Calculated properties

When a missing Sr atom in Ra₂SrSe₃ [P3̄m1] is calculated with r2SCAN+rVV10 with HSE06 band edges, the zero phonon line (electron capture at charge -1) is 1.86 eV, the relaxation energy (electron capture at charge -1) is 0.47 eV, the mean phonon energy (electron capture at charge -1) is 15 meV, the lower bound on the Huang Rhys factor (electron capture at charge -1) is 31.4, the classical barrier to nonradiative capture (electron capture at charge -1) is 1.03 eV and the emission peak if radiative (electron capture at charge -1) is 1.39 eV.
We ran r2SCAN with HSE06 band edges on substitutional Sb on the Sn site in NASICON NaSn₂(PO₄)₃ [R3̄c] and found that its zero phonon line (hole capture at charge -1) is 3.26 eV, its relaxation energy (hole capture at charge -1) is 1.48 eV, its mean phonon energy (hole capture at charge -1) is 71 meV, its classical barrier to nonradiative capture (hole capture at charge -1) is 0.53 eV, its emission peak if radiative (hole capture at charge -1) is 1.78 eV and its emission width at 300 K (hole capture at charge -1) is 0.82 eV.
When interstitial Sb in SrMg2Sb2 [P-3m1] is calculated with r2SCAN+rVV10 with HSE06 band edges (remark: further charges may be stable), the zero phonon line (hole capture at charge 0) is 0.87 eV, the relaxation energy (hole capture at charge 0) is 0.37 eV, the mean phonon energy (hole capture at charge 0) is 20 meV, the lower bound on the Huang Rhys factor (hole capture at charge 0) is 19.0, the classical barrier to nonradiative capture (hole capture at charge 0) is 0.17 eV and the emission peak if radiative (hole capture at charge 0) is 0.50 eV.
When substitutional Nb on the Ti site in pre-perovskite PbTiO₃ [I4/m] is calculated with r2SCAN with HSE06 band edges, the zero phonon line (hole capture at charge 0) is 3.18 eV, the relaxation energy (hole capture at charge 0) is 0.47 eV, the mean phonon energy (hole capture at charge 0) is 88 meV, the lower bound on the Huang Rhys factor (hole capture at charge 0) is 5.3, the classical barrier to nonradiative capture (hole capture at charge 0) is 3.93 eV and the emission peak if radiative (hole capture at charge 0) is 2.71 eV.